Computed values

MnScO3 (P21/c) was studied in GGA-PBE, where its conventional cell volume equals 215.6 Å³ and its number of atoms in the cell equals 20.
K2CuNbS4 (Fddd) was studied in HSE, where its volume of the unit cell (Z = 8) equals 1745 Å³.
monoclinic Sn2GeC (Pm, no. 6) was studied in WC, where its volume of the unit cell equals 336.7 Å³ and its number of formula units Z equals 4.
Within r2SCAN+rVV10, Al5BiP4 (Amm2) is found to have a cell volume (160 atoms) of 3389 Å³.
Within r²SCAN, tetragonal intermetallic TaW2Sn (P4/nmm, no. 129) is found to have a conventional cell volume (8 atoms) of 151.7 Å³.
Within GGA-PBEsol, AuCuInGaTe2Se2 (P1) is found to have a cell volume (Z = 1) of 213.4 Å³.
Within r²SCAN, monoclinic yttrium scandium silicide Y3ScSi3 (P21/c, no. 14) is found to have a unit cell volume (28 atoms) of 627.5 Å³.
Within MACE-MPA-0 (machine-learned potential), TiO2-B is found to have a unit cell volume (Z = 8) of 295.3 Å³.
Within r²SCAN, orthorhombic erbium copper germanide Er2CuGe6 (Amm2, no. 38) is found to have a volume of the unit cell (Z = 2) of 342.2 Å³ and a volume per atom of 19.01 Å³.
tetragonal CeSnOS2 (P4/nmm, no. 129) was studied in r²SCAN, where its unit cell volume (10 atoms) equals 206.3 Å³.
Within r²SCAN, monoclinic terbium thorium selenide Tb6ThSe8 (C2/m, no. 12) is found to have a unit cell volume (60 atoms) of 1505 Å³ and a volume per atom of 25.08 Å³.
tetragonal Li4OBr2 (I4/mmm, no. 139) was studied in GGA-PBEsol, where its unit cell volume (14 atoms) equals 205.3 Å³ and its volume per atom equals 14.66 Å³.